CuAlSiO4 (space group I-4) by PBEsol => volume of the conventional unit cell (Z = 2) 166.0 Å³, volume per atom 11.86 Å³
Ca3NAs (space group P63/mmc) by LDA => volume of the conventional unit cell (10 atoms) 207.8 Å³
CaSb2Te4 (space group R-3m) by r2SCAN+rVV10 => volume of the conventional unit cell (hexagonal axes, Z = 3) 691.3 Å³
anatase-type SnO2 by SevenNet-0+D3(BJ) (machine-learned potential) => volume of the conventional unit cell 168.0 Å³, number of atoms in the cell 12
tetragonal La2CoO4 (space group I4/mmm) by PBEsol => volume of the conventional unit cell (Z = 2) 194.9 Å³, volume per atom 13.92 Å³
Sr2SiO4 (space group I4/mmm) by AM05 => volume of the conventional unit cell (14 atoms) 167.9 Å³
Sr3Sn2O7 (space group Cmcm) by HSE06 => volume of the conventional unit cell 678.2 Å³, number of atoms in the cell 48
Co2NiRuSi8 (space group Pmm2) by PBE => volume of the conventional unit cell (Z = 1) 162.1 Å³